C₃NiU₂(0 0 1) surface [Pnma, #62] by RPBE (remark: on (001), nearest to U) -> RPBE energy barrier for dissociative chemisorption of H₂(g) 0.01 eV, H₂ dissociation TS energy (RPBE) 0.01 eV